Simulation summary

1. V2Ga3 (space group C2/m): PBEsol volume of the unit cell 140.8 Å³, number of formula units Z 2
2. YPd2Si2 (space group I4/mmm): PET-MAD-S 1.6 (machine-learned potential) cell volume (Z = 2) 169.3 Å³
3. zinc blende indium antimonide: PBE+D3 conventional cell volume 287.7 Å³, number of formula units Z 4
4. Tl2Cd2TeO6 (space group C2/m): HSE06 unit-cell volume 368.5 Å³, number of atoms in the cell 22
5. C18H17BrO4 (space group P-1): r2SCAN+rVV10 cell volume V 761.6 Å³, number of formula units Z 2
6. CdHgZn6Se8 (space group Cm): MACE-MPA-0 (machine-learned potential) unit-cell volume 810.5 Å³, number of formula units Z 2
7. RbK2WS4 (space group I-42m): PET-MAD-S 1.6 (machine-learned potential) conventional cell volume (16 atoms) 483.0 Å³
8. CaFe12B6 (space group R-3m): r²SCAN cell volume V (hexagonal axes) 600.8 Å³, number of atoms in the cell 57
9. MnIrP8 (space group P-1): r²SCAN unit cell volume 150.0 Å³, number of formula units Z 1
10. KSb(BF4)F3 (space group Pmn21): PBE volume of the conventional unit cell (20 atoms) 436.4 Å³
11. TlCoMn3O8 (space group R3m): r2SCAN+rVV10 cell volume (hexagonal axes) 546.0 Å³, number of formula units Z 3
12. MnFe2PtNi2 (space group Pmmm): SevenNet-l3i5 (machine-learned potential) (remark: doubtful: it relaxed to a cell whose proportions differ from the given one's by over 8%) unit cell volume (6 atoms) 74.61 Å³, volume per atom 12.43 Å³
13. fcc La (space group Fm-3m): PBEsol volume of the unit cell (4 atoms) 134.8 Å³
14. SnCdS2 (space group P4mm): rev-vdW-DF2 cell volume 97.55 Å³, number of atoms in the cell 4
15. Cu2Al2O5 (space group P2/m): r²SCAN unit cell volume 715.7 Å³, number of atoms in the cell 72
16. Mo4VRu (space group P4/mmm): SevenNet-0 (machine-learned potential) unit cell volume (Z = 1) 91.17 Å³
17. W3MoS4Se4 (space group Pm): r2SCAN+D3(BJ) unit-cell volume 230.7 Å³, number of formula units Z 1
18. Ra3MnNb2O9 (space group P-3m1): r2SCAN+U cell volume V (Z = 1) 219.3 Å³
19. ordered HfS0.5Se1.5 (space group P3m1): rev-vdW-DF2 volume of the unit cell (6 atoms) 144.7 Å³, volume per atom 24.11 Å³
20. TaWTiS6 (space group Cm): r2SCAN+D3(BJ) volume of the conventional unit cell 337.9 Å³, number of atoms in the cell 18
21. HoAu3 (space group Pmmn): optB86b-vdW unit cell volume 155.0 Å³, number of atoms in the cell 8, volume per atom 19.38 Å³
22. In4GaP5 (space group R3m): PBE volume of the unit cell (hexagonal axes) 760.3 Å³, number of formula units Z 3
23. HfTaGaC (space group P-3m1): PBEsol volume of the unit cell (Z = 2) 119.2 Å³, volume per atom 14.89 Å³
24. D022 vanadium trialuminide (space group I4/mmm): MACE-MPA-0 (machine-learned potential) volume of the conventional unit cell (8 atoms) 113.8 Å³